DFT-r2SCAN run on Ti11Sb5 (I422) finished: net moment = 0.00 μB/atom
DFT-r2SCAN run on GaAlO₂ (R3̄m, #166) finished: net moment = 0.00 μB/atom
DFT-r2SCAN run on Sr2CaSbO6 (P21/c) finished: net moment = 0.10 μB/atom
HISS run on NiRu (Pm-3m), on the lattice of NiMn finished: net moment = 1.61 μB/atom
r2SCAN+rVV10 run on rhombohedral BiFeO3 (R3c), -2% biaxial strain in the (10-10) plane finished: net moment = 0.00 μB/atom; vs experiment: BiFeO3 (perovskite): saturation moment per atom 0.01 μB (in a saturating field, 5 K, weak ferromagnetism of canted antiferromagnet, epitaxial film, SQUID magnetometry)
DFT-r2SCAN run on CePtAl2 (Cmcm) finished: net moment = 0.00 μB/atom
r2SCAN+rVV10 run on Ni₂Bi (Pmma, #51) (remark: the magnetic order is undecided) finished: net moment = 0.45 μB/atom
PBEsol+SOC run on cubic CrN (remark: not the ground state) finished: net moment = 1.25 μB/atom
DFT-r2SCAN run on Gd3(BO3)S3 (P-1) finished: net moment = 0.00 μB/atom
DFT-PBEsol run on Mn4HgSeTe4 (I-4), on the lattice of Cd4HgSeTe4 finished: net moment = 2.00 μB/atom
r2SCAN+U run on NiRh2O4 (I41md) finished: net moment = 0.00 μB/atom
DFT-PBEsol run on Cr₂TeO₆ (P4₂/mnm, #136), (001)-oriented surface, 9.1 Å thin film finished: net moment = 0.44 μB/atom
DFT-PBEsol run on YHf3N4 (R-3m) finished: net moment = 0.00 μB/atom
DFT-r2SCAN run on Na3AmTa4O12 (Amm2) finished: net moment = 0.34 μB/atom
r2SCAN+rVV10 run on CsPbSb (R3̄m, #166) finished: net moment = 0.00 μB/atom
r2SCAN+rVV10 run on Cs2NbI4Br2 (I4/mmm) finished: net moment = 0.00 μB/atom